First-principles data

We ran r²SCAN on CaSTe$_{4}$ (Cmcm, #63) and found that its density of states within about 0.4 eV of the Fermi level is 0.331 states/eV per atom.

We ran AM05 on A15 Nb$_{3}$Sn (Pm$\bar{3}$n, #223) and found that its density of states within about 0.4 eV of the Fermi level is 1.208 states/eV per atom.

When Li5Mg3 (Cmmm) is calculated with revPBE, the density of states within about 0.4 eV of the Fermi level is 0.454 states/eV per atom.

We ran r²SCAN on Mn$_{3}$PtNi$_{8}$ (C2/m, #12) and found that its density of states within about 0.4 eV of the Fermi level is 0.582 states/eV per atom, its spin polarisation near the Fermi level is -21.29 % and its largest spin moment on one atom is 3.516 μB.

When the $\mathrm{Ni_{Si}}^{0}$ defect in PtNiSi (I$\bar{4}$m2, #119) (simulation box of 24 atoms) is calculated with PBE, the density of states within about 0.4 eV of the Fermi level is 0.548 states/eV per atom.

When InGaNAs (R3m, #160) is calculated with PBEsol (remark: doubtful), the density of states within about 0.4 eV of the Fermi level is 0.094 states/eV per atom.

We ran PBE on a neutral Hf vacancy in WHfS2Te2 (P-6m2) (24-atom cell) (remark: doubtful) and found that its density of states within about 0.4 eV of the Fermi level is 0.340 states/eV per atom.

We ran LDA on Ta$_{2}$NbSi$_{9}$C$_{12}$ (P31m, #157) and found that its density of states within about 0.4 eV of the Fermi level is 0.295 states/eV per atom.

When YAg (R$\bar{3}$m, #166) is calculated with revTPSS, the density of states within about 0.4 eV of the Fermi level is 0.831 states/eV per atom.

We ran PBE on Si2CGe (P3m1) and found that its density of states within about 0.4 eV of the Fermi level is 0.141 states/eV per atom.

When Pd (Fm$\bar{3}$m, #225) is calculated with r²SCAN (remark: doubtful), the density of states within about 0.4 eV of the Fermi level is 1.542 states/eV per atom.

When Ga substituting for Si (site 4 of 4) in Ir2PtNiSi4 (Pm) (25% Ga) is calculated with r²SCAN, the density of states within about 0.4 eV of the Fermi level is 0.277 states/eV per atom.